Computed values

Formula & Symmetry & Functional & Result & experiment \\
\hline
Cs2SnTeS2 & No. 12 & HSE & calculated smallest direct gap 2.71 eV; calculated fundamental gap including spin–orbit effects 2.46 eV; calculated minimum direct band gap with spin-orbit coupling 2.60 eV & - \\
NiAs-type MgS & - & HSE & calculated smallest direct gap 4.69 eV; density 2.66 g/cm^3; energy relative to competing phases 28 meV/atom & MgS (cubic, Fm-3m): density 2.68 g/cm³ (298 K) \\
MnP3O9 & No. 56 & r2SCAN+U & calculated smallest direct gap 1.51 eV & - \\
FeV2O6 & No. 12 & HSE & calculated smallest direct gap 2.01 eV & - \\
RbUO3I & P21/m & HSE & calculated smallest direct gap 2.64 eV; calculated fundamental gap including spin–orbit effects 2.12 eV; calculated minimum direct band gap with spin-orbit coupling 2.12 eV & - \\
Ra2NpO2(PO4)2 & No. 12 & HSE & calculated smallest direct gap 3.68 eV & - \\
BaLaGaO4 & No. 19 & GW (G0W0@r2SCAN) & calculated smallest direct gap 6.28 eV; VBM quasiparticle weight Z 0.77; spectral weight of the quasiparticle peak at the CBM 0.83; calculated fundamental gap including spin–orbit effects 6.27 eV; calculated minimum direct band gap with spin-orbit coupling 6.27 eV & - \\
Cd4OS3 & No. 31 & GW (G0W0@r2SCAN) & calculated smallest direct gap 1.95 eV; VBM quasiparticle weight Z 0.75; spectral weight of the quasiparticle peak at the CBM 0.80; calculated fundamental gap including spin–orbit effects 1.94 eV; calculated minimum direct band gap with spin-orbit coupling 1.94 eV & - \\